Calculated properties

According to hybrid DFT (HSE06), interstitial Ag in amorphous TeO2 (mean over sites) (remark: this method failed its lab check; a learned potential made the glass) has a transition level above valence band (+2/+1) of 0.46 eV, a transition level below conduction band (+2/+1) of 3.47 eV, a transition level above valence band (+1/0) of 3.03 eV, a transition level below conduction band (+1/0) of 0.89 eV, a transition level above valence band (0/-1) of 1.76 eV and a transition level below conduction band (0/-1) of 2.16 eV.

According to r2SCAN+rVV10 with HSE06 band edges, interstitial Al in GaAl3Sb4 (P-43m) (remark: further charges may be stable) has a transition level above valence band (+1/0) of 1.11 eV and a transition level below conduction band (+1/0) of 0.01 eV.

According to r2SCAN+rVV10 with HSE06 band edges, the point defect V_S in orthorhombic InS3Sc (Cmc2_1) (site 4a at 0 0.27 0.27) (remark: further charges may be stable) has a transition level above valence band (+2/0) of 1.28 eV and a transition level below conduction band (+2/0) of 1.39 eV.

According to r2SCAN+rVV10 with HSE06 band edges, the point defect F_Te in monoclinic Mg3SeTe2 (Cc) (site 4a at 0.39 0.08 0.14) has a transition level above valence band (+1/0) of 2.39 eV, a transition level below conduction band (+1/0) of 0.82 eV, a transition level above valence band (0/-1) of 2.46 eV and a transition level below conduction band (0/-1) of 0.74 eV.

According to r2SCAN+rVV10 with HSE06 band edges, the point defect Tm_Sr in monoclinic Al2As4Sr3 (C2/c) (site 4e at 0 0.1 0.25) (remark: 4f levels left out) has a transition level above valence band (+1/0) of 1.74 eV and a transition level below conduction band (+1/0) of 0.04 eV.

At the hybrid DFT (HSE06) level, the point defect Cd_i in orthorhombic BeCdSe2 (Pna2_1) shows a transition level above valence band (+2/+1) of 1.89 eV, a transition level below conduction band (+2/+1) of 0.93 eV, a transition level above valence band (+1/0) of 2.22 eV and a transition level below conduction band (+1/0) of 0.59 eV.

According to hybrid DFT (HSE06), the point defect F_Te in cubic Mg3Te4Zn (P-43m) has a transition level above valence band (+1/-1) of 2.09 eV and a transition level below conduction band (+1/-1) of 0.73 eV.

According to r2SCAN with HSE06 band edges, the point defect Ga_Cu in tetragonal CuGaHg2S4 (I-4) (remark: further charges may be stable) has a transition level above valence band (+2/+1) of 0.96 eV, a transition level below conduction band (+2/+1) of 0.02 eV, a transition level above valence band (+1/0) of 0.97 eV and a transition level below conduction band (+1/0) of 0.00 eV.

At the r2SCAN with HSE06 band edges level, the point defect Al_Sn in monoclinic O8P2SnSr (C2/c) (remark: further charges may be stable) shows a transition level above valence band (0/-1) of 1.81 eV and a transition level below conduction band (0/-1) of 4.01 eV.

According to r2SCAN+rVV10 with HSE06 band edges, the point defect Ni_Mg in tetragonal MgSe2Zn (I-42d) has a transition level above valence band (+1/0) of 0.49 eV, a transition level below conduction band (+1/0) of 2.57 eV, a transition level above valence band (0/-1) of 2.28 eV and a transition level below conduction band (0/-1) of 0.78 eV.

At the r2SCAN+rVV10 with HSE06 band edges level, Br on Se's site in Sr4Se3S (R-3m) (site 6c at 0 0 0.25) shows a transition level above valence band (+1/0) of 3.04 eV and a transition level below conduction band (+1/0) of 0.05 eV.

According to DD-RSH-CAM, the point defect V_N in orthorhombic Ga2InN3 (Cmc2_1) (site 4a at 0 0.19 0.59) (remark: further charges may be stable) has a transition level above valence band (+3/+1) of 0.57 eV, a transition level below conduction band (+3/+1) of 1.86 eV, a transition level above valence band (+1/0) of 2.41 eV and a transition level below conduction band (+1/0) of 0.02 eV.

According to r2SCAN+rVV10 with HSE06 band edges, the point defect C_P in fibrous red phosphorus (P) (site 2i at 0.04 0.1 0.35) has a transition level above valence band (0/-1) of 1.04 eV and a transition level below conduction band (0/-1) of 1.30 eV.

At the hybrid DFT (HSE06) level, Eu on Ta's site in amorphous Ta2O5 (mean over sites) (remark: this method failed its lab check; a learned potential made the glass) shows a transition level above valence band (0/-1) of 2.16 eV, a transition level below conduction band (0/-1) of 2.73 eV, a transition level above valence band (-1/-2) of 1.33 eV, a transition level below conduction band (-1/-2) of 3.55 eV, a transition level above valence band (-2/-3) of 4.05 eV and a transition level below conduction band (-2/-3) of 0.84 eV.

According to r2SCAN with HSE06 band edges, the point defect Ta_U in tetragonal K2O4U (I4/mmm) has a transition level above valence band (0/-1) of 1.55 eV and a transition level below conduction band (0/-1) of 2.37 eV.

At the hybrid DFT (HSE06) level, interstitial Ag in amorphous ZrO2 (mean over sites) (remark: this method failed its lab check; a learned potential made the glass) shows a transition level above valence band (0/-1) of 4.03 eV, a transition level below conduction band (0/-1) of 1.18 eV, a transition level above valence band (+1/-1) of 4.17 eV and a transition level below conduction band (+1/-1) of 1.04 eV.